Computed values

crystal & space group & system & functional & result \\
\hline
Ba₂TiSnO₆ & No. 225 & - & r²SCAN & bulk modulus K 169 GPa \\
C₆H₉NO₃ & No. 29 & - & r2SCAN+rVV10 & occupation n_2p per C atom 2.6; VBM-referenced center of mass of the occupied C 2p partial DOS -4.09 eV; occupation n_1s per H atom 0.7; VBM-referenced center of mass of the occupied H 1s partial DOS -4.35 eV; occupation n_2p per O atom 4.5; VBM-referenced center of mass of the occupied O 2p partial DOS -3.43 eV \\
anticotunnite Li₂S & - & - & r²SCAN & elastic stiffness C44 6.5 GPa; elastic stiffness C55 31.8 GPa; elastic stiffness C66 25.1 GPa \\
Sc₂IrZn & No. 225 & - & r²SCAN & bulk modulus K 128 GPa \\
YTaO₄ & No. 4 & - & PBEsol & minimum nearest-neighbour distance for Ta 1.969 Å \\
TaWV₂Se₈ & No. 44 & non-spin-polarized & r2SCAN+D3(BJ) & average volume per atom 20.4 Å^3/atom \\
SrCu(SeO₃)₂ & No. 15 & absolute temperature 600 K & r²SCAN & Λ_median of heat-carrying phonons 6.1 nm; κ-weighted median phonon speed 2.0 km s⁻¹; median phonon lifetime (heat-carrying modes) 3.1 ps \\
TaAgAu4 & P4/mmm & - & r²SCAN & hyperbolic spectral bandwidth Δ(ħω) 0.00 eV; interband ε_2 averaged over 800–2500 nm 46 \\